| Compound | Space group | Case | Theory | Remark | Result |
|---|---|---|---|---|---|
| rhombohedral manganese disulfide | R-3m | - | LDA | - | lowest zone-center optical phonon frequency (negative if imaginary) 262.7 cm-1 |
| tetragonal LiEuCu2F8 | I422 | - | r2SCAN | - | theoretical band gap E_g 0.6 eV |
| monoclinic AgBOF2 | P2_1/c | - | r2SCAN | - | theoretical minimum direct band gap 2.80 eV |
| molybdenite (molybdenum disulfide) | P6_3/mmc | (N(S) + Se(S)) complex | HSE06 | N_S–Se_S(-1) has its parts in two layers | pair binding energy for N(S)⁻ + Se(S)⁰ → (N(S)–Se(S))⁻ (energy released on pairing) 0.03 eV |